crystal	space group	method	Ps [μC cm⁻²]	upper limit of the energy barrier to polarisation reversal [meV atom⁻¹]
Ca2CoWO6	R3	r2SCAN+U	28.4	1.0